Computed values

With r²SCAN, we obtain for the (100) surface of EuIr4B4 (P42/n) an Ead (intact CH4, r2SCAN) of -0.28 eV.